## tetragonal Sc2BC2 in I4/mmm
r2SCAN results
intrinsic resistivity at 300 K: 20.2 μΩ·cm

## orthorhombic aluminium orthophosphate in Ima2
r2SCAN results
average QTAIM charge of Al: 2.61 e
average QTAIM charge of P: 3.95 e
average QTAIM charge of O: -1.64 e

## orthorhombic Zn4Zr in Imma
r2SCAN results
calculated bandgap energy: 0.00 eV

## monoclinic GaLa4Sb in C2/c
r2SCAN results
calculated band gap including spin-orbit coupling: 0.00 eV

## Fe4Pt in I4/m, (310) surface
RPBE results
ΔE_ads of undissociated N2 at the RPBE level: -0.30 eV

## Al8SbAs7 in F-43m, O on As's site, site 24g at 0.5 0.25 0.25, in the growth that favours it most
r2SCAN with HSE06 band edges results
remark: further charges may be stable
E_form at the VBM (q = +1): 1.99 eV
E_form at the VBM (q = 0): 2.91 eV
E_form at the VBM (q = -1): 3.82 eV

## monoclinic AlIn3Sb4 in Cm
PET-OMat-S+D3(BJ) (machine-learned potential) results
V/N: 33.5 Å^3/atom

## orthorhombic FeNiMg6O8 in Pmmm
r2SCAN+U shifted to the HSE06 gap results
long-wavelength refractive index: 1.83
ion-clamped dielectric constant: 3.37
refractive index at 589 nm: 1.87
birefringence Δn at long wavelengths: 0.008
birefringence Δn at 589 nm: 0.012
Abbe number: 35

## tetragonal Zn2MgS3 in I-4m2, at 3 GPa
PET-OMat-S (machine-learned potential) results
Tr(κL)/3 at 300 K: 15.94 W/(m K)
in-plane (⊥ c) lattice thermal conductivity at 300 K: 17.72 W/(m K)
orientation-averaged phonon thermal conductivity at 300 K for isotopically pure material: 16.59 W/(m K)

## orthorhombic Cd4SSe2Te in Amm2
PET-OMAD-S (machine-learned potential) results
lowest q = 0 optical phonon frequency ν_opt (minus sign if imaginary): 24.31 1/cm
Tr(κL)/3 at 300 K: 3.639 W/(m K)
orientation-averaged phonon thermal conductivity at 300 K for isotopically pure material: 3.689 W/(m K)

## monoclinic Sn2GeZnS4 in Pm
r2SCAN+rVV10 results
ρ: 4.505 g/cm³
average nearest-neighbor distance: 2.416 Å
unit cell dimension a: 4.736 Å
unit-cell edge length b: 3.786 Å
unit cell dimension c: 10.35 Å
∠(a, c) of the conventional cell: 90.08 deg

## rhombohedral Ca2OS in R-3m
optB88-vdW results
V/N: 18.1 Å^3/atom